## rubidium potassium molybdenum arsenide (RbK2Mo3As3) (P21/m)
r²SCAN results
cell volume V: 515.7 Å³
number of formula units Z: 2